Calculated properties

Crystal; Symmetry; Method; Result
CeFe2Si2; I4/mmm; DFT (r2SCAN); "unit cell volume 164.5 Å³; number of formula units Z 2"
MgV3N; Pm-3m; MS0; "volume of the unit cell (Z = 1) 64.74 Å³; volume per atom 12.95 Å³"
BaTeSeS; Pmm2; hybrid DFT (HSE06); cell volume V (Z = 1) 120.5 Å³
Li2HgSiS2Se2; C2; DFT (PBEsol); unit-cell volume (16 atoms) 348.1 Å³
TiAg6Al; Pmm2; vdW-DF-C09; "cell volume (Z = 1) 131.4 Å³; volume per atom 16.43 Å³"
BaMg2As2O8; R-3; DFT (PBEsol); unit cell volume (hexagonal axes, Z = 3) 503.3 Å³
Mg3ZnO4; Pmm2; DFT (PBEsol); "volume of the conventional unit cell 89.00 Å³; number of atoms in the cell 8"
TiW5AlCu; Pmm2; hybrid DFT (HSE06); "conventional cell volume 120.6 Å³; number of atoms in the cell 8; volume per atom 15.08 Å³"
LaSnO; P4/nmm; HISS; "unit cell volume (Z = 2) 139.4 Å³; volume per atom 23.24 Å³"
Cu2MnGeTe4; Fmm2; DFT (PBEsol); unit cell volume (Z = 4) 856.0 Å³
Ca2BiNbO6; P4/mmm; PET-OMat-S (machine-learned potential); unit cell volume (10 atoms) 152.7 Å³
CaHf2P3; P63/mmc; DFT (r2SCAN); "conventional cell volume 240.4 Å³; number of atoms in the cell 12"
Sc3AsS2; C2/m; r²SCAN+rVV10; "unit cell volume (12 atoms) 221.3 Å³; volume per atom 18.44 Å³"
Y2TiIr3; P4/mmm; DFT (PBEsol); cell volume (6 atoms) 106.1 Å³
WS4; C2; r²SCAN+D4; unit cell volume (30 atoms) 628.5 Å³
CrGa4; Im-3m; r²SCAN+rVV10; "volume of the unit cell 173.9 Å³; number of atoms in the cell 10"
Y2Mg3Ag2; C2/m; DFT (r2SCAN); unit cell volume (Z = 2) 334.2 Å³
PdSn2; Fm-3m; DFT (r2SCAN); "unit-cell volume 272.8 Å³; number of formula units Z 4"
LiBiCl6; R-3; DFT (PBE); unit cell volume (hexagonal axes, 24 atoms) 650.8 Å³
Pt4CoCuAl6; I4/mmm; PET-OMAD-S (machine-learned potential); cell volume V (24 atoms) 326.5 Å³
InGaAl3P5; Imm2; GFN1-xTB (tight binding); "unit cell volume 450.6 Å³; number of atoms in the cell 20"
ZnPbTe2; P4/mmm; WC; "unit-cell volume 113.8 Å³; number of formula units Z 1"
Ca2(PO4)I; P21/c; DFT (r2SCAN); "unit cell volume 572.2 Å³; number of formula units Z 4"
Y2PdZn5; Cmcm; DFT (r2SCAN); cell volume (Z = 4) 591.4 Å³
LuBiO3; R3c; hybrid DFT (HSE06); cell volume V (hexagonal axes, Z = 6) 471.9 Å³
CsRb3Cu2P2; Pm; DFT (r2SCAN); "cell volume 241.9 Å³; number of formula units Z 1"
Rb2Li2OBr2; I4/mmm; BLYP+D3; unit cell volume (14 atoms) 376.1 Å³
BiSbTe2O7; C2/c; DFT (PBEsol); unit-cell volume (Z = 4) 692.9 Å³
cubic cesium titanium iodide; -; DFT (PBEsol); "unit cell volume (Z = 4) 1458 Å³; volume per atom 40.51 Å³"
FeSi-type ruthenium monosilicide; P213; SevenNet-0 (machine-learned potential); "unit-cell volume 103.6 Å³; number of formula units Z 4"
Cr3S4; I41/amd; DFT (r2SCAN); "unit cell volume 500.1 Å³; number of atoms in the cell 28"
ZrTi4N5; Immm; MACE-MPA-0 (machine-learned potential); "unit-cell volume 203.4 Å³; number of formula units Z 2"